Calculated properties

We ran DFT-r2SCAN on tetragonal ZrRh2Zn in P4/mmm and found that its interband ε2 (0.5 eV) is 32, its interband ε2 (0.75 eV) is 36, its interband ε2 (1 eV) is 30, its interband ε2 (1.25 eV) is 30, its interband ε2 (1.5 eV) is 30 and its interband ε2 (2 eV) is 21. When TiTcSb in F-43m is calculated with DFT-r2SCAN, the volume is 19.8 Å³/atom.